Computed values

## Ta₃VW₂C₃ (P3m1, trigonal)
rev-vdW-DF2 results
atomic volume: 13 Å^3/atom

## TlFeCrF₆ (Cc, monoclinic)
r2SCAN+U results
magnitude of the Fe spin magnetic moment with spin-orbit coupling: 3.49 μ_B
magnitude of the Cr spin magnetic moment with spin-orbit coupling: 2.41 μ_B
total spin magnetization with SOC: 7.00 μB per formula unit

## Bi₃TeS₂ (P3̄m1, trigonal)
r2SCAN+rVV10 results
net spin moment: 0.0 Bohr magnetons per atom

## Sc₂Pd₂Ga₃ (C2/m, monoclinic)
DFT-r2SCAN results
compression modulus: 117 GPa

## YBi₂O₄Cl (P4/mmm, tetragonal)
DFT-r2SCAN results
Fröhlich α (electrons): 1.47
polaron binding energy for electrons: 72 meV
polaron effective mass m*p (electron): 0.38 m₀
hole Fröhlich coupling constant: 2.90
Eb (hole polaron): 145 meV
effective mass of the hole polaron: 2.0 m₀

## SrPtAs (P6̄m2, hexagonal)
r2SCAN-L results
remark: doubtful: it includes the strain energy of another functional's geometry
heat of formation: -1.1 eV per atom

## MgSnP₂O₇ (P1̄, triclinic)
r2SCAN shifted to the HSE06 gap results
refractive index n for 589 nm light polarised at 41° to the c axis: 1.79
refractive index at 589 nm in a direction 26° from the a axis: 1.82
principal refractive index at 589 nm (13° from b): 1.84

## LaMn₂SiN (Cmcm, orthorhombic)
DFT-r2SCAN results
calculated bandgap energy: 0.1 eV